{"compound": "ScIr3", "space_group": "I4/mmm, No. 139", "method": "DFT (r2SCAN)", "mean Bader effective charge Q_B of Sc [e]": 1.64, "mean Bader effective charge Q_B of Ir [e]": -0.55}
{"compound": "ordered Ba0.2Sr0.8FeO3", "space_group": "P4/mmm, No. 123", "system": "at 300 K", "method": "r²SCAN+U", "remark": "metallic, and in good metals electrons carry most of the heat; the lattice part leaves out scattering by electrons, so may be too high", "a-axis phonon thermal conductivity κ_ph [W/m·K]": 5.9, "lattice thermal conductivity along the b axis [W/m·K]": 5.9, "κ_lat (c axis) [W/m·K]": 3.8}
{"compound": "CaAl2SiO6", "space_group": "P2/c, No. 13", "method": "DFT (r2SCAN)", "principal EFG component V_zz at the Si site [×10²¹ V/m²]": -1.58, "asymmetry parameter η of the Si EFG tensor": 0.53}
{"compound": "FeIr3Ga2", "space_group": "P4/mmm, No. 123", "method": "DFT (r2SCAN)", "volume [A^3/atom]": 13.7}
{"compound": "(001) MgPdSi surface", "space_group": "P21/c, No. 14", "system": "top layer Mg, then Si", "method": "DFT (r2SCAN)", "work function φ [eV]": 3.78}
{"compound": "Sr3Hg2", "space_group": "P4/mbm, No. 127", "method": "DFT (r2SCAN)", "interband ε_2 at 3 eV": 1.5, "interband ε_2 at 5 eV": 3.9}
{"compound": "Hf2CuGe", "space_group": "P21/m, No. 11", "system": "neutral vacancy on the Hf sublattice, site 2e at 0.2 0.25 0.43, Hf-rich", "method": "DFT (r2SCAN)", "remark": "ends as Cu on Hf's site beside a vacancy of Cu", "energy of formation with atoms fixed at their unrelaxed positions [eV]": 3.90, "net moment change [Bohr magnetons]": 0.0}
{"compound": "CaFe2NpO6", "space_group": "P1", "method": "r²SCAN+U shifted to the HSE06 gap", "long-wavelength limit of the optical refractive index n_∞": 2.32, "electronic dielectric constant": 5.39, "refractive index n (λ = 589 nm)": 2.32, "long-wavelength birefringence": 0.191, "birefringence Δn at 589 nm": 0.722, "energy at which direct absorption first reaches 1 per micrometre [eV]": 1.79}
{"compound": "BaBi4Cu3O12", "space_group": "Im-3, No. 204", "method": "r²SCAN+U", "number of 5p electrons per barium atom in filled states": 5.9, "centre of gravity of the occupied Ba 5p states with respect to the Fermi energy [eV]": -12.06, "number of 6s electrons per bismuth atom in filled states": 1.4, "centre of gravity of the occupied Bi 6s states with respect to the Fermi energy [eV]": -9.17, "number of 6p electrons per bismuth atom in filled states": 1.2, "centre of gravity of the occupied Bi 6p states with respect to the Fermi energy [eV]": -5.02}
{"compound": "Ni3VSe2S2", "space_group": "Cmm2, No. 35", "method": "DFT (r2SCAN)", "ρλ along the worst axis [×10⁻¹⁶ Ω m²]": 65.4, "current spin polarisation P [%]": -57}
{"compound": "Hf2PSe2", "space_group": "R-3m, No. 166", "method": "r²SCAN+rVV10", "elastic stiffness C11 [GPa]": 164, "elastic stiffness C12 [GPa]": 37.5, "elastic stiffness C13 [GPa]": 16.0, "elastic stiffness C33 [GPa]": 56.6, "elastic stiffness C44 [GPa]": 16.2, "elastic stiffness C14 [GPa]": -5.8}
{"compound": "NaY(IO3)4", "space_group": "Cc", "method": "r²SCAN+rVV10", "energy above the convex hull [meV/atom]": 0.0, "crystal binding energy relative to isolated atoms [eV per atom]": 3.63, "ρ [g/cm3]": 5.05, "ΔH_f (incl. SOC) [eV per atom]": -1.085}